First-principles data

When NiMgKCl6 (C2, no. 5) is calculated with r²SCAN+U+rVV10, the unit-cell volume is 458.1 Å³ and the number of formula units Z is 2.

When Ni2CoSi6 (P-3m1, no. 164) is calculated with GFN1-xTB (tight binding), the unit-cell volume is 129.9 Å³ and the number of formula units Z is 1.

When ZrNiZnAl (P-3m1) is calculated with r²SCAN, the unit-cell volume is 124.4 Å³, the number of atoms in the cell is 8 and the volume per atom is 15.54 Å³.

We ran r²SCAN on NbScCa2O6 (P4/mmm, no. 123) and found that its unit-cell volume (Z = 1) is 129.2 Å³.

We ran r²SCAN+rVV10 on Lu4ReTe2 (I4/mcm) and found that its unit-cell volume is 755.4 Å³, its number of formula units Z is 4 and its volume per atom is 26.98 Å³.

We ran GGA-PBE on ScLiN2I2 (P21/c, no. 14) and found that its unit-cell volume is 348.2 Å³ and its number of atoms in the cell is 12.

When AgIn3Au2 (P-4m2, no. 115) is calculated with HISS, the unit-cell volume is 136.4 Å³ and the number of atoms in the cell is 6.

We ran GGA-PBEsol on CoIr (P3m1) and found that its unit-cell volume (Z = 2) is 50.03 Å³.

When AgScBaS2Se (Cmcm, no. 63) is calculated with GGA-PBEsol, the unit-cell volume is 551.2 Å³ and the number of atoms in the cell is 24.

When AuV5 (Cmmm, no. 65) is calculated with vdW-DF3-opt1, the unit-cell volume is 163.3 Å³ and the number of atoms in the cell is 12.

When Sc2MgSe4 (P21/c, no. 14) is calculated with r²SCAN, the unit-cell volume (Z = 4) is 651.3 Å³.

When CuNi3Fe2 (P4/mmm, no. 123) is calculated with GGA-PBEsol, the unit-cell volume (Z = 1) is 64.66 Å³ and the volume per atom is 10.78 Å³.

When AlI3Cl6 (C2/c, no. 15) is calculated with r²SCAN+rVV10, the unit-cell volume (Z = 8) is 2557 Å³.

We ran HSE06+D3 on CuC2N3 (Cmcm, no. 63) and found that its unit-cell volume (24 atoms) is 347.5 Å³.

When Al2GeSe3Br2 (P-3m1, no. 164) is calculated with r²SCAN+D4, the unit-cell volume (Z = 2) is 429.4 Å³.

When AgCsO (Cmcm, no. 63) is calculated with r²SCAN+rVV10, the unit-cell volume (12 atoms) is 347.0 Å³ and the volume per atom is 28.92 Å³.

When NbHfN (Cmmm, no. 65) is calculated with PET-OMAD-S (machine-learned potential), the unit-cell volume is 170.7 Å³ and the number of atoms in the cell is 12.

We ran MACE-MPA-0 (machine-learned potential) on Pd8PtAs2 (C2/m, no. 12) and found that its unit-cell volume is 344.8 Å³, its number of formula units Z is 2 and its volume per atom is 15.67 Å³.

When ZrIn2F6 (C2/c, no. 15) is calculated with GGA-PBE, the unit-cell volume (Z = 4) is 853.6 Å³ and the volume per atom is 23.71 Å³.

When Pt2TiCaGe (I-4m2, no. 119) is calculated with DFT-LDA, the unit-cell volume is 182.1 Å³ and the number of atoms in the cell is 10.

We ran r²SCAN on TiHfB3 (Cmcm, no. 63) and found that its unit-cell volume is 205.6 Å³, its number of atoms in the cell is 20 and its volume per atom is 10.28 Å³.

When Ga2TiO5 (Cmcm) is calculated with r²SCANh, the unit-cell volume is 351.7 Å³ and the number of formula units Z is 4.

We ran GGA-PBE on HfSi6C4Ge3 (R3m, no. 160) and found that its unit-cell volume (hexagonal axes, Z = 3) is 622.9 Å³.

When Al4ZrHo (F-43m, no. 216) is calculated with r²SCAN, the unit-cell volume (24 atoms) is 447.6 Å³ and the volume per atom is 18.65 Å³.

When Mn5Si (Cmmm, no. 65) is calculated with GGA-PBEsol, the unit-cell volume (Z = 2) is 127.1 Å³.

We ran r²SCANh on Cs9In5Si7O26 (P1) and found that its unit-cell volume (47 atoms) is 795.7 Å³ and its volume per atom is 16.93 Å³.

When K2SbF5 (Cmcm, no. 63) is calculated with r²SCAN+rVV10, the unit-cell volume is 519.0 Å³ and the number of formula units Z is 4.

We ran r²SCAN on RuO3 (P6322, no. 182) and found that its unit-cell volume (Z = 2) is 83.76 Å³.

We ran vdW-DF2 on Cu3YB2 (P6/mmm, no. 191) and found that its unit-cell volume is 78.19 Å³, its number of atoms in the cell is 6 and its volume per atom is 13.03 Å³.

We ran HSE06+D3 on hexagonal WC (P-6m2, no. 187) and found that its unit-cell volume (Z = 1) is 20.10 Å³.

We ran PET-MAD-S 1.6 (machine-learned potential) on Pd6Ti2HfZr3 (Cmmm, no. 65) and found that its unit-cell volume is 420.0 Å³, its number of atoms in the cell is 24 and its volume per atom is 17.50 Å³.

When ZrHfN2 (Pmma) is calculated with GGA-PBEsol, the unit-cell volume (8 atoms) is 92.80 Å³.